DFT results

* beta′-TaRu, +1% biaxial strain in the (100) plane: TM density of states within about 0.2 eV of the Fermi energy 0.994 states/eV per atom, average Fermi velocity 4.832 10⁵ m/s, E_strained − E_unstrained 3.898 meV/atom, average in-plane stress (σ_xx + σ_yy)/2 (tensile > 0) 4.042 GPa
* tetragonal Mn4NiGa5 (P4/mmm, No. 123): r2SCAN density of states within about 0.2 eV of the Fermi energy 0.475 states/eV per atom, spin polarisation near the Fermi level -2.15 %, largest local spin magnetic moment μ_spin 3.089 μB
* orthorhombic FePt2Ni (Pmmm, No. 47): WC density of states within about 0.2 eV of the Fermi energy 1.147 states/eV per atom, average Fermi velocity 3.000 10⁵ m/s, spin polarisation near the Fermi level -23.49 %, largest local spin magnetic moment μ_spin 2.960 μB
* orthorhombic YB(100) (Cmcm, No. 63), 5.3 Å film: PBEsol density of states within about 0.2 eV of the Fermi energy 0.770 states/eV per atom